First-principles data

Within r²SCAN+rVV10 with HSE06 band edges, the point defect Se(Br) in RbTi2Br9 (space group P2/c, no. 13) (2f site at (0.5, 0.46, 0.25), in equilibrium with the decomposition phases) is found to have a formation energy with Fermi level in mid gap of 1.25 eV.
Within r²SCAN+rVV10, BiSn5Te4 (space group I4/mmm) is found to have a states at the Fermi level per eV per atom of its element (Bi 6s) of 0.031, a states at the Fermi level per eV per atom of its element (Bi 6p) of 0.47, a states at the Fermi level per eV per atom of its element (Sn 5s) of 0.077, a states at the Fermi level per eV per atom of its element (Sn 5p) of 0.10, a states at the Fermi level per eV per atom of its element (Te 5s) of 0.009 and a states at the Fermi level per eV per atom of its element (Te 5p) of 0.14.
Within HSE06 hybrid DFT, Li2CaGeO4 (space group I-42m) is found to have a calculated band gap of 6.2 eV.
Within DFT (PBEsol), the ordered Hf0.5Ti1.5Pd (110) surface (space group P4mm, no. 99) (6.6-Å-thick slab) is found to have a work function of 4.0 eV.
LaCuNb2O7Cl (space group P4/mmm) was studied in PET-OMat-S (machine-learned potential), where its volume equals 15 Å³ per atom.
Within r²SCAN+U shifted to the HSE06 gap, Ni3PdO6 (space group R3, no. 146) is found to have a refractive index at long wavelengths of 3.33, an electronic permittivity of 11.1, a refractive index at 589 nm of 3.83, a birefringence at long wavelengths of 0.034, a birefringence at 589 nm of 0.035 and an onset of direct absorption at 1 per μm of 1.69 eV.
Within r²SCAN+rVV10 shifted to the HSE06 gap, C8H13NO7 (space group P-1, no. 2) is found to have a refractive index at long wavelengths of 1.63, an electronic permittivity of 2.65, a refractive index at 589 nm of 1.65, a birefringence at long wavelengths of 0.277, a birefringence at 589 nm of 0.304 and a Abbe number of 40.
MnCr2O8 (space group P-3) was studied in r²SCAN+rVV10 (remark: doubtful), where its hole mass (harmonic mean over directions) equals 3.991 m_e.
Within r²SCAN + spin-orbit coupling, ordered CaI1.5Br0.5 (space group P-3m1, no. 164) is found to have a r2SCAN gap with the coupling of 3.90 eV.
Within r2SCAN meta-GGA, MgGaAl3 (space group P21/m) is found to have an absorption of a small sphere in water (400 to 700 nm) of 4.7 μm²/μm³ and an absorption of a small sphere in water (700 to 1350 nm) of 1.6 μm²/μm³.
Within DFT (PBEsol), Ni5SiAs (space group P4/mmm) is found to have a volume of 11 Å³ per atom.
Within r2SCAN meta-GGA, Bi2OS2 (space group Cmc21) is found to have a mean electron effective mass of 0.50 electron masses.
Within r2SCAN meta-GGA, NbFe4Zn (space group F-43m, no. 216) is found to have a shear modulus of 90.9 GPa, a Young's modulus of 229 GPa, a Poisson ratio of 0.26, a density of 8.20 g/cm³, a hydrostatic bulk modulus of 161 GPa and a universal anisotropy index of 0.19.
Cd3O2S (space group Cc) was studied in r2SCAN meta-GGA, where its static dielectric constant equals 12.
Within r2SCAN meta-GGA, wurtzite InP is found to have a powder d of 35.7 pm/V, a largest d with pump and harmonic polarised alike of 77.8 pm/V and a Miller ratio of 0.063 pm/V.
Within r²SCAN+rVV10 shifted to the HSE06 gap, Al2RhBr8 (space group C2/m, no. 12) is found to have a calculated onset above band gap of 0.44 eV, an onset of direct absorption at 10 per μm of 4.11 eV, a direct absorption at 589 nm of 0.00 per μm and an efficiency of an ideal solar cell 0.5 μm thick by direct absorption of 4.1 %.